| compound | symmetry | system | functional | lattice contribution to the thermal conductivity along a within one grain of size 100 nm [W m⁻¹ K⁻¹] | κ_L along b in a single 100 nm grain [W m⁻¹ K⁻¹] | single-grain lattice thermal conductivity κ_l (c axis, 100 nm grain) [W m⁻¹ K⁻¹] |
|---|---|---|---|---|---|---|
| CsSi(P₂O₇)F | P2₁ | calculated at 600 K | DFT (r2SCAN) | 2.2 | 1.1 | 0.51 |